Compound  Space group  Functional  Remark  Result
CrVO<sub>4</sub>  C2  r²SCAN+U  -  unit cell volume 266.9 Å³; number of formula units Z 4; volume per atom 11.12 Å³
In<sub>2</sub>GaAlSbAs<sub>3</sub>  Pmm2  PET-OMAD-S (machine-learned potential)  -  unit cell volume (8 atoms) 214.6 Å³
Ba<sub>2</sub>Ca<sub>3</sub>Ag<sub>2</sub>  C2/m  rev-vdW-DF2  doubtful: it relaxed to a cell whose proportions differ from the given one's by over 8%  unit cell volume (14 atoms) 530.3 Å³
Li<sub>8</sub>Fe<sub>4</sub>O<sub>11</sub>  P1  r²SCAN+U  -  unit cell volume (Z = 1) 211.4 Å³